1. Bi3SeS3 (P2_1/m): r2SCAN+rVV10 plasma frequency 3.94 eV, root-mean-square Fermi velocity 8.03 ×10⁵ m/s, electrical resistivity times electron MFP 29.2 ×10⁻¹⁶ Ω m², minimum plasma frequency 0.82 eV, largest principal plasma frequency 5.43 eV, product of resistivity and electron mean free path along the most favourable axis 17.2 ×10⁻¹⁶ Ω m²
2. AlAu4Mg3Sr2 (P-4m2): r²SCAN plasma frequency 4.37 eV, root-mean-square Fermi velocity 6.34 ×10⁵ m/s, electrical resistivity times electron MFP 17.3 ×10⁻¹⁶ Ω m², minimum plasma frequency 3.42 eV, largest principal plasma frequency 4.77 eV, product of resistivity and electron mean free path along the most favourable axis 14.6 ×10⁻¹⁶ Ω m²
3. Mo3BaSe3 (P6_3/m): r²SCAN plasma frequency 2.58 eV, root-mean-square Fermi velocity 3.89 ×10⁵ m/s, electrical resistivity times electron MFP 38.0 ×10⁻¹⁶ Ω m², minimum plasma frequency 0.64 eV, largest principal plasma frequency 4.37 eV, product of resistivity and electron mean free path along the most favourable axis 14.9 ×10⁻¹⁶ Ω m²
4. AlAu4Mg3 (P4/mmm): r²SCAN plasma frequency 8.08 eV, root-mean-square Fermi velocity 12.9 ×10⁵ m/s, electrical resistivity times electron MFP 9.94 ×10⁻¹⁶ Ω m², minimum plasma frequency 7.83 eV, largest principal plasma frequency 8.20 eV, product of resistivity and electron mean free path along the most favourable axis 9.65 ×10⁻¹⁶ Ω m²
5. Sc3PtIn3Sn2 (P-62m): r²SCAN plasma frequency 3.23 eV, root-mean-square Fermi velocity 3.61 ×10⁵ m/s, electrical resistivity times electron MFP 19.2 ×10⁻¹⁶ Ω m², minimum plasma frequency 2.53 eV, largest principal plasma frequency 3.53 eV, product of resistivity and electron mean free path along the most favourable axis 16.5 ×10⁻¹⁶ Ω m²
6. SnGa6Zn (P-1): r²SCAN plasma frequency 9.41 eV, root-mean-square Fermi velocity 14.0 ×10⁵ m/s, electrical resistivity times electron MFP 8.13 ×10⁻¹⁶ Ω m², minimum plasma frequency 8.26 eV, largest principal plasma frequency 10.26 eV, product of resistivity and electron mean free path along the most favourable axis 6.95 ×10⁻¹⁶ Ω m²
7. Cr4MoV5 (P4/mmm): r²SCAN plasma frequency 5.07 eV, root-mean-square Fermi velocity 3.82 ×10⁵ m/s, electrical resistivity times electron MFP 7.88 ×10⁻¹⁶ Ω m², minimum plasma frequency 2.88 eV, largest principal plasma frequency 5.87 eV, product of resistivity and electron mean free path along the most favourable axis 5.84 ×10⁻¹⁶ Ω m²
8. In4Ag9Ba (I4/mcm): r²SCAN plasma frequency 3.96 eV, root-mean-square Fermi velocity 5.30 ×10⁵ m/s, electrical resistivity times electron MFP 18.4 ×10⁻¹⁶ Ω m², minimum plasma frequency 3.52 eV, largest principal plasma frequency 4.71 eV, product of resistivity and electron mean free path along the most favourable axis 14.0 ×10⁻¹⁶ Ω m²
9. MgPtZn (Cmcm): r²SCAN plasma frequency 6.89 eV, root-mean-square Fermi velocity 9.57 ×10⁵ m/s, electrical resistivity times electron MFP 10.5 ×10⁻¹⁶ Ω m², minimum plasma frequency 5.49 eV, largest principal plasma frequency 8.50 eV, product of resistivity and electron mean free path along the most favourable axis 7.34 ×10⁻¹⁶ Ω m²
10. Al5Ag12Ba2 (R-3m): r²SCAN plasma frequency 3.86 eV, root-mean-square Fermi velocity 5.78 ×10⁵ m/s, electrical resistivity times electron MFP 21.1 ×10⁻¹⁶ Ω m², minimum plasma frequency 3.72 eV, largest principal plasma frequency 4.13 eV, product of resistivity and electron mean free path along the most favourable axis 19.7 ×10⁻¹⁶ Ω m²
11. Y6Ag2Ge (P-62m): r²SCAN plasma frequency 2.12 eV, root-mean-square Fermi velocity 2.73 ×10⁵ m/s, electrical resistivity times electron MFP 32.4 ×10⁻¹⁶ Ω m², minimum plasma frequency 1.47 eV, largest principal plasma frequency 3.04 eV, product of resistivity and electron mean free path along the most favourable axis 17.4 ×10⁻¹⁶ Ω m²
12. SnCoTm (Pnma): r²SCAN plasma frequency 1.60 eV, root-mean-square Fermi velocity 1.95 ×10⁵ m/s, electrical resistivity times electron MFP 41.2 ×10⁻¹⁶ Ω m², minimum plasma frequency 1.51 eV, largest principal plasma frequency 1.67 eV, product of resistivity and electron mean free path along the most favourable axis 40.6 ×10⁻¹⁶ Ω m²
13. Sn2CuPdBa (P4/nmm): r²SCAN plasma frequency 4.54 eV, root-mean-square Fermi velocity 6.33 ×10⁵ m/s, electrical resistivity times electron MFP 15.7 ×10⁻¹⁶ Ω m², minimum plasma frequency 3.05 eV, largest principal plasma frequency 5.13 eV, product of resistivity and electron mean free path along the most favourable axis 12.5 ×10⁻¹⁶ Ω m²
14. GdTe (Fm-3m): r2SCAN+rVV10 plasma frequency 4.23 eV, root-mean-square Fermi velocity 5.78 ×10⁵ m/s, electrical resistivity times electron MFP 17.2 ×10⁻¹⁶ Ω m²
15. Zn2PtBa (Cmcm): r²SCAN plasma frequency 4.09 eV, root-mean-square Fermi velocity 5.77 ×10⁵ m/s, electrical resistivity times electron MFP 18.7 ×10⁻¹⁶ Ω m², minimum plasma frequency 2.77 eV, largest principal plasma frequency 4.75 eV, product of resistivity and electron mean free path along the most favourable axis 13.5 ×10⁻¹⁶ Ω m²
16. Na3PaNp2S6 (C2/m): r²SCAN plasma frequency 0.90 eV, root-mean-square Fermi velocity 1.29 ×10⁵ m/s, electrical resistivity times electron MFP 92.3 ×10⁻¹⁶ Ω m², minimum plasma frequency 0.69 eV, largest principal plasma frequency 1.16 eV, product of resistivity and electron mean free path along the most favourable axis 59.6 ×10⁻¹⁶ Ω m²
17. GeTaTe6 (C2/m): r2SCAN+rVV10 plasma frequency 2.43 eV, root-mean-square Fermi velocity 3.83 ×10⁵ m/s, electrical resistivity times electron MFP 35.4 ×10⁻¹⁶ Ω m², minimum plasma frequency 1.09 eV, largest principal plasma frequency 2.89 eV, product of resistivity and electron mean free path along the most favourable axis 26.1 ×10⁻¹⁶ Ω m²
18. Ba2GeAsP (P21/m): r2SCAN+rVV10 plasma frequency 2.61 eV, root-mean-square Fermi velocity 5.12 ×10⁵ m/s, electrical resistivity times electron MFP 41.0 ×10⁻¹⁶ Ω m², minimum plasma frequency 0.90 eV, largest principal plasma frequency 4.19 eV, product of resistivity and electron mean free path along the most favourable axis 17.1 ×10⁻¹⁶ Ω m²
19. Pt7Pd6Y4 (Im-3m): r²SCAN plasma frequency 3.01 eV, root-mean-square Fermi velocity 4.56 ×10⁵ m/s, electrical resistivity times electron MFP 26.0 ×10⁻¹⁶ Ω m²
20. AlAg3Ca4 (Pmm2): r²SCAN plasma frequency 3.75 eV, root-mean-square Fermi velocity 4.72 ×10⁵ m/s, electrical resistivity times electron MFP 18.1 ×10⁻¹⁶ Ω m², minimum plasma frequency 3.07 eV, largest principal plasma frequency 4.33 eV, product of resistivity and electron mean free path along the most favourable axis 14.1 ×10⁻¹⁶ Ω m²
21. Zn4CuPt3 (I4/mmm): r²SCAN plasma frequency 7.03 eV, root-mean-square Fermi velocity 10.9 ×10⁵ m/s, electrical resistivity times electron MFP 11.1 ×10⁻¹⁶ Ω m², minimum plasma frequency 6.52 eV, largest principal plasma frequency 7.96 eV, product of resistivity and electron mean free path along the most favourable axis 8.84 ×10⁻¹⁶ Ω m²
22. Ag6Zn2Al (C2/c): r²SCAN plasma frequency 7.05 eV, root-mean-square Fermi velocity 11.6 ×10⁵ m/s, electrical resistivity times electron MFP 11.9 ×10⁻¹⁶ Ω m², minimum plasma frequency 6.75 eV, largest principal plasma frequency 7.50 eV, product of resistivity and electron mean free path along the most favourable axis 10.5 ×10⁻¹⁶ Ω m²
23. EuMn4Al8 (I4/mmm): r²SCAN plasma frequency 3.65 eV, root-mean-square Fermi velocity 4.03 ×10⁵ m/s, electrical resistivity times electron MFP 17.6 ×10⁻¹⁶ Ω m², minimum plasma frequency 3.64 eV, largest principal plasma frequency 3.65 eV, product of resistivity and electron mean free path along the most favourable axis 14.7 ×10⁻¹⁶ Ω m²
24. Y2Ni3AuSn4 (P-4m2): r²SCAN plasma frequency 4.82 eV, root-mean-square Fermi velocity 6.66 ×10⁵ m/s, electrical resistivity times electron MFP 14.5 ×10⁻¹⁶ Ω m², minimum plasma frequency 4.45 eV, largest principal plasma frequency 5.00 eV, product of resistivity and electron mean free path along the most favourable axis 13.2 ×10⁻¹⁶ Ω m²